According to r²SCAN+rVV10, monolayer PtS<sub>2</sub> supported on Ti(11-20) (remark: the sheet didn't stay whole) has a work per unit area to rigidly separate the interface of 10.359 J m⁻², an interfacial separation d<sub>int</sub> of 0.569 Å, a work function Φ of the contact of 3.348 eV and a ΔE<sub>vac</sub> on adding the sheet of 2.148 eV.

According to r²SCAN+rVV10, monolayer MoS<sub>2</sub> supported on Ti<sub>3</sub>C<sub>2</sub>Cl<sub>2</sub> has a work per unit area to rigidly separate the interface of 0.306 J m⁻², an interfacial separation d<sub>int</sub> of 3.191 Å, a work function Φ of the contact of 4.537 eV and a ΔE<sub>vac</sub> on adding the sheet of 0.180 eV.

At the r²SCAN+rVV10 level, monolayer MoSe2 on TaSe2 shows a work per unit area to rigidly separate the interface of 0.311 J m⁻², an interfacial separation d<sub>int</sub> of 3.421 Å, a work function Φ of the contact of 5.614 eV and a ΔE<sub>vac</sub> on adding the sheet of -0.205 eV.

According to r²SCAN+rVV10, monolayer GeSe supported on WSi<sub>2</sub>(110) has a work per unit area to rigidly separate the interface of 1.541 J m⁻², an interfacial separation d<sub>int</sub> of 2.671 Å, a work function Φ of the contact of 4.289 eV and a ΔE<sub>vac</sub> on adding the sheet of -0.128 eV.

According to r²SCAN+rVV10, monolayer ZrNCl supported on MoSi<sub>2</sub>(110) has a work per unit area to rigidly separate the interface of 0.389 J m⁻², an interfacial separation d<sub>int</sub> of 3.309 Å, a work function Φ of the contact of 4.191 eV and a ΔE<sub>vac</sub> on adding the sheet of 0.519 eV.

At the r²SCAN+rVV10 level, monolayer MoSSe (S side down) supported on NbS<sub>2</sub> shows a work per unit area to rigidly separate the interface of 0.324 J m⁻², an interfacial separation d<sub>int</sub> of 3.19 Å, a work function Φ of the contact of 6.30 eV and a ΔE<sub>vac</sub> on adding the sheet of -1.10 eV.

According to r²SCAN+rVV10, monolayer PtS<sub>2</sub> supported on Pd(110) has a work per unit area to rigidly separate the interface of 1.849 J m⁻², an interfacial separation d<sub>int</sub> of 1.953 Å and a work function Φ of the contact of 4.809 eV.

According to r²SCAN+rVV10, monolayer PbI<sub>2</sub> supported on ZrN(100) (remark: the sheet didn't stay whole) has a work per unit area to rigidly separate the interface of 1.79 J m⁻², an interfacial separation d<sub>int</sub> of 2.98 Å, a work function Φ of the contact of 2.23 eV and a ΔE<sub>vac</sub> on adding the sheet of 2.87 eV.

At the r²SCAN+rVV10 level, monolayer GeSe supported on Cu(110) (remark: the sheet didn't stay whole) shows a work per unit area to rigidly separate the interface of 1.90 J m⁻², an interfacial separation d<sub>int</sub> of 2.01 Å and a work function Φ of the contact of 4.50 eV.

According to r²SCAN+rVV10, monolayer PtTe<sub>2</sub> supported on Zn(0001) has a work per unit area to rigidly separate the interface of 0.611 J m⁻², an interfacial separation d<sub>int</sub> of 3.02 Å, a work function Φ of the contact of 4.30 eV and a ΔE<sub>vac</sub> on adding the sheet of 0.151 eV.

At the r²SCAN+rVV10 level, monolayer GeSe supported on Ir(100) (remark: the sheet didn't stay whole) shows a work per unit area to rigidly separate the interface of 3.649 J m⁻², a work function Φ of the contact of 5.743 eV and a ΔE<sub>vac</sub> on adding the sheet of -1.754 eV.

At the r²SCAN+rVV10 level, monolayer SnS supported on Cr(100) (remark: the sheet didn't stay whole) shows a work per unit area to rigidly separate the interface of 4.603 J m⁻², a work function Φ of the contact of 4.154 eV and a ΔE<sub>vac</sub> on adding the sheet of -0.024 eV.

At the r²SCAN+rVV10 level, monolayer SnS2 on Au(111) shows a work per unit area to rigidly separate the interface of 0.582 J m⁻², an interfacial separation d<sub>int</sub> of 2.572 Å, a work function Φ of the contact of 5.266 eV and a ΔE<sub>vac</sub> on adding the sheet of -0.138 eV.

At the r²SCAN+rVV10 level, monolayer Bi2Te3 on Ir(111) shows a work per unit area to rigidly separate the interface of 1.33 J m⁻², an interfacial separation d<sub>int</sub> of 2.43 Å, a work function Φ of the contact of 5.64 eV and a ΔE<sub>vac</sub> on adding the sheet of -1.03 eV.

According to r²SCAN+rVV10, monolayer MoTe<sub>2</sub> supported on Ga(010) has a work per unit area to rigidly separate the interface of 0.623 J m⁻², an interfacial separation d<sub>int</sub> of 2.724 Å, a work function Φ of the contact of 4.848 eV and a ΔE<sub>vac</sub> on adding the sheet of -0.686 eV.

According to r²SCAN+rVV10, monolayer MoSe<sub>2</sub> supported on NiSi<sub>2</sub>(111) has a work per unit area to rigidly separate the interface of 0.379 J m⁻², an interfacial separation d<sub>int</sub> of 3.099 Å, a work function Φ of the contact of 4.664 eV and a ΔE<sub>vac</sub> on adding the sheet of -0.133 eV.

According to r²SCAN+rVV10, monolayer α-In2Se3 (octahedral In down) on Ru(10-11) (remark: the sheet didn't stay whole) has a work per unit area to rigidly separate the interface of 3.28 J m⁻², an interfacial separation d<sub>int</sub> of 1.77 Å, a work function Φ of the contact of 5.12 eV and a ΔE<sub>vac</sub> on adding the sheet of -0.914 eV.

At the r²SCAN+rVV10 level, monolayer MoSi2N4 on Ru(10-11) shows a work per unit area to rigidly separate the interface of 0.627 J m⁻², an interfacial separation d<sub>int</sub> of 2.514 Å, a work function Φ of the contact of 5.102 eV and a ΔE<sub>vac</sub> on adding the sheet of -1.535 eV.

At the r²SCAN+rVV10 level, monolayer SnSe<sub>2</sub> supported on Ag(100) shows a work per unit area to rigidly separate the interface of 1.153 J m⁻², an interfacial separation d<sub>int</sub> of 2.304 Å, a work function Φ of the contact of 4.282 eV and a ΔE<sub>vac</sub> on adding the sheet of 0.757 eV.

At the r²SCAN+rVV10 level, monolayer SnS supported on TiC(100) shows a work per unit area to rigidly separate the interface of 0.607 J m⁻², an interfacial separation d<sub>int</sub> of 2.953 Å, a work function Φ of the contact of 4.639 eV and a ΔE<sub>vac</sub> on adding the sheet of -0.126 eV.

According to r²SCAN+rVV10, monolayer ZrSe<sub>2</sub> supported on Au(110) has a work per unit area to rigidly separate the interface of 0.778 J m⁻², an interfacial separation d<sub>int</sub> of 2.449 Å and a work function Φ of the contact of 5.026 eV.

According to r²SCAN+rVV10, monolayer MoS<sub>2</sub> supported on Tl(0001) has a work per unit area to rigidly separate the interface of 0.498 J m⁻², an interfacial separation d<sub>int</sub> of 3.06 Å, a work function Φ of the contact of 3.56 eV and a ΔE<sub>vac</sub> on adding the sheet of 0.902 eV.

According to r²SCAN+rVV10, monolayer MoS2 on Bi(01-12) has a work per unit area to rigidly separate the interface of 0.362 J m⁻² and a work function Φ of the contact of 4.225 eV.

According to r²SCAN+rVV10, monolayer GaSe supported on Os(10-10) has a work per unit area to rigidly separate the interface of 1.157 J m⁻², an interfacial separation d<sub>int</sub> of 2.421 Å, a work function Φ of the contact of 5.128 eV and a ΔE<sub>vac</sub> on adding the sheet of -0.837 eV.

At the r²SCAN+rVV10 level, monolayer PdS<sub>2</sub> supported on CoSi<sub>2</sub>(110) (remark: the sheet didn't stay whole) shows a work per unit area to rigidly separate the interface of 1.41 J m⁻², an interfacial separation d<sub>int</sub> of 2.18 Å, a work function Φ of the contact of 5.01 eV and a ΔE<sub>vac</sub> on adding the sheet of 0.241 eV.

At the r²SCAN+rVV10 level, monolayer MoSe<sub>2</sub> supported on Pd(111) shows a work per unit area to rigidly separate the interface of 1.29 J m⁻², an interfacial separation d<sub>int</sub> of 2.39 Å, a work function Φ of the contact of 5.33 eV and a ΔE<sub>vac</sub> on adding the sheet of -0.533 eV.

According to r²SCAN+rVV10, monolayer WSSe (Se side down) on NbSe2 has a work per unit area to rigidly separate the interface of 0.311 J m⁻², an interfacial separation d<sub>int</sub> of 3.436 Å, a work function Φ of the contact of 5.750 eV and a ΔE<sub>vac</sub> on adding the sheet of 0.200 eV.

At the r²SCAN+rVV10 level, monolayer SnS<sub>2</sub> supported on Ti(11-20) (remark: the sheet didn't stay whole) shows a work per unit area to rigidly separate the interface of 10.5 J m⁻², an interfacial separation d<sub>int</sub> of 0.743 Å, a work function Φ of the contact of 3.27 eV and a ΔE<sub>vac</sub> on adding the sheet of 1.89 eV.

According to r²SCAN+rVV10, monolayer WS<sub>2</sub> supported on Rh(110) has a work per unit area to rigidly separate the interface of 1.806 J m⁻², an interfacial separation d<sub>int</sub> of 2.152 Å and a work function Φ of the contact of 4.475 eV.

At the r²SCAN+rVV10 level, monolayer phosphorene supported on Au(110) shows a work per unit area to rigidly separate the interface of 1.16 J m⁻², an interfacial separation d<sub>int</sub> of 2.40 Å, a work function Φ of the contact of 5.05 eV and a ΔE<sub>vac</sub> on adding the sheet of -0.477 eV.

At the r²SCAN+rVV10 level, monolayer arsenene supported on Ir(111) shows a work per unit area to rigidly separate the interface of 2.078 J m⁻², an interfacial separation d<sub>int</sub> of 2.229 Å, a work function Φ of the contact of 5.622 eV and a ΔE<sub>vac</sub> on adding the sheet of -0.921 eV.

At the r²SCAN+rVV10 level, monolayer BiOI supported on W(110) shows a work per unit area to rigidly separate the interface of 0.825 J m⁻², an interfacial separation d<sub>int</sub> of 2.652 Å, a work function Φ of the contact of 5.003 eV and a ΔE<sub>vac</sub> on adding the sheet of -0.803 eV.